{"formula": "Zn₃S₂Te", "sg": "P3m1, no. 156", "xc": "Stillinger-Weber (force field)", "conventional cell volume [Å³]": 137.3, "number of atoms in the cell": 6, "volume per atom [Å³]": 22.89}
{"formula": "rock-salt RbCl", "xc": "r²SCAN0", "volume of the unit cell (8 atoms) [Å³]": 287.4, "volume per atom [Å³]": 35.92}
{"formula": "Sr2Cd3I10", "sg": "R-3m", "xc": "HSE06+D3", "cell volume (hexagonal axes) [Å³]": 1674, "number of formula units Z": 3}
{"formula": "Pa₂Mo", "sg": "I4/mmm, no. 139", "xc": "r2SCAN", "unit cell volume (Z = 2) [Å³]": 127.1}
{"formula": "Cd₂ClF₃", "sg": "Cmcm, no. 63", "xc": "HSE06", "conventional cell volume (Z = 4) [Å³]": 421.7}
{"formula": "LiGeBS₄", "sg": "I-4, no. 82", "xc": "r2SCAN", "unit cell volume [Å³]": 267.4, "number of atoms in the cell": 14}
{"formula": "Cu₇Al₂O₁₀", "sg": "C2/m, no. 12", "xc": "r²SCANh", "unit cell volume [Å³]": 778.2, "number of formula units Z": 4, "volume per atom [Å³]": 10.24}
{"formula": "PtSn", "sg": "Pnma, no. 62", "xc": "PBEsol", "conventional cell volume (8 atoms) [Å³]": 153.7}
{"formula": "Heusler ScPd2Sn", "sg": "Fm-3m", "xc": "r²SCAN+SOC", "cell volume [Å³]": 279.5, "number of atoms in the cell": 16}
{"formula": "Pt₅Ga₃", "sg": "Pbam, no. 55", "xc": "HSE06", "volume of the conventional unit cell [Å³]": 237.3, "number of formula units Z": 2}
{"formula": "MgCu2GeSe4", "sg": "I-42m", "xc": "PBEsol", "unit cell volume [Å³]": 355.5, "number of formula units Z": 2}
{"formula": "V₃ZnCu", "sg": "I4mm, no. 107", "xc": "PET-OMat-S (machine-learned potential)", "unit cell volume (10 atoms) [Å³]": 133.7}
{"formula": "Ba2Sr3O5", "sg": "R-3m", "xc": "r2SCAN", "unit-cell volume (hexagonal axes, 30 atoms) [Å³]": 562.2}
{"formula": "tetragonal ThAs₂", "xc": "PBEsol", "cell volume V [Å³]": 139.8, "number of atoms in the cell": 6}
{"formula": "Y₄Mg₃Ru", "sg": "P4/mmm, no. 123", "xc": "r2SCAN", "unit-cell volume [Å³]": 205.4, "number of formula units Z": 1}
{"formula": "CsTh₂Te₃", "sg": "P6₃/mmc, no. 194", "xc": "r2SCAN", "cell volume V (12 atoms) [Å³]": 454.2}